DFT results

[r²SCAN+rVV10] Ge3Sb23Se43Ta (space group #146): cell volume (hexagonal axes, Z = 3) = 7287 Å³, volume per atom = 34.70 Å³
[PBEsol] C4Mo3W (space group #25): volume of the unit cell = 81.52 Å³, number of formula units Z = 1
[MACE-MPA-0 (machine-learned potential)] Al3As3Bi2In3Sb (space group #8): volume of the unit cell (24 atoms) = 728.0 Å³
[r²SCAN+U] Mo2NiO7 (space group #148): conventional cell volume (hexagonal axes, Z = 3) = 540.3 Å³, volume per atom = 18.01 Å³
[SevenNet-0+D3(BJ) (machine-learned potential)] stannite-type Cu2GeHgS4: conventional cell volume (Z = 2) = 314.5 Å³, volume per atom = 19.66 Å³
[r²SCAN+U] LaNiO2 (space group C2/m): unit cell volume = 145.0 Å³, number of formula units Z = 2
[PBEsol] NbO3Sr (space group #62): unit cell volume = 257.9 Å³, number of formula units Z = 4
[MACE-MPA-0 (machine-learned potential)] C3In6N2 (space group #166): volume of the conventional unit cell (hexagonal axes, Z = 3) = 562.6 Å³